With r2SCAN shifted to the HSE06 gap with spin–orbit coupling, we obtain for At2 Ge1 Y2 [No. 166] a calculated onset energy in excess of the band gap Eg of 0.82 eV, a photon energy at which the direct absorption coefficient reaches 10 μm⁻¹ of 1.07 eV, a direct contribution to the absorption coefficient at 589 nm of 23 per μm and an ideal solar cell efficiency for a 0.5 μm thick absorber with direct absorption only of 0.6 %. Calculations on γ-P3N5 [Imm2] (-3% uniaxial strain along [100], other dimensions held) with HSE06 hybrid DFT yield a calculated Eg of 4.22 eV. Experimentally, P3N5 (amorphous) has an optical gap of 5.1 eV (film, approximate value). With r2SCAN+rVV10, we obtain for Ag1 Cl5 Cs1 Sc1 [No. 15] a Sc–Cl nearest-neighbor distance of 2.46 Å, an Ag–Cl nearest-neighbor distance of 2.59 Å and a Cs–Cl nearest-neighbor distance of 3.36 Å. Calculations on In1 Nb1 S1 Se1 [No. 156] with r2SCAN meta-GGA yield an In 5s contribution to N(EF) in states per eV per In atom of 0.19, an In 5p contribution to N(EF) in states per eV per In atom of 0.18, a Nb 4d contribution to N(EF) in states per eV per Nb atom of 0.80, a Se 4p contribution to N(EF) in states per eV per Se atom of 0.14 and a S 3p contribution to N(EF) in states per eV per S atom of 0.16.